We ran r2SCAN on the beryllium mercury sulfide BeHg2S3 (Cmc21) and found that its unit-cell volume is 512.8 Å³, its number of atoms in the cell is 24 and its volume per atom is 21.37 Å³.

We ran PBE on Sr2ZrSnO6 (P4/mbm) and found that its unit-cell volume is 278.8 Å³ and its number of formula units Z is 2.

When RhB (rhodium monoboride) (Pnma) is calculated with r2SCAN, the unit-cell volume is 77.44 Å³ and the number of formula units Z is 4.

We ran r2SCAN on the lithium zinc scandium oxide LiZn2ScO4 (I-42m) and found that its unit-cell volume (Z = 2) is 190.7 Å³.